{"compound": "In3BP4", "space_group": "P-4m2", "method": "r2SCAN meta-GGA", "lowest zone-center optical phonon frequency (negative if imaginary) [cm⁻¹]": 53.27, "linear CTE α_avg (300 K) [10⁻⁶/K]": 6.641, "Grüneisen parameter at 300 K": 0.951, "heat capacity at constant pressure (300 K) [J/(mol K)]": 175.44, "entropy at 298.15 K [J/(mol K)]": 222.72}